Computed values

Compound  Symmetry  Method  Result
H5BNCl  Cmc2_1  r2SCAN+rVV10  volume of the unit cell (32 atoms) 311.7 Å³
MgInGa4O8  F-43m  PBEsol  cell volume V 627.6 Å³; number of formula units Z 4; volume per atom 11.21 Å³
ordered Hf0.5Zr0.5O2  I4_1/a  PBEsol  volume of the conventional unit cell (24 atoms) 264.5 Å³
TiVO4  Pnc2  PET-OMat-S (machine-learned potential)  volume of the unit cell (12 atoms) 124.4 Å³; volume per atom 10.37 Å³
Zr8C5N  Immm  PBEsol  cell volume 402.7 Å³; number of atoms in the cell 28; volume per atom 14.38 Å³
AlSi3  P-6m2  PBE  unit cell volume 59.68 Å³; number of formula units Z 1; volume per atom 14.92 Å³
TiCu2Al  Fm-3m  optB88-vdW  unit-cell volume 221.1 Å³; number of formula units Z 4; volume per atom 13.82 Å³
In2AlP2Sb  P3m1  MACE-MPA-0 (machine-learned potential)  volume of the unit cell (6 atoms) 163.2 Å³
Cs2GaH4F  P4/mmm  r2SCAN  cell volume V (Z = 1) 163.1 Å³; volume per atom 20.39 Å³
MgMo2O7  R-3  r2SCAN  unit cell volume (hexagonal axes) 569.4 Å³; number of atoms in the cell 30
Mo8Rh4Al3Ni  I4/mmm  PET-OMat-S (machine-learned potential)  unit cell volume (32 atoms) 472.2 Å³
Zn6SnO8  Fm-3m  r2SCAN  unit cell volume 638.6 Å³; number of atoms in the cell 60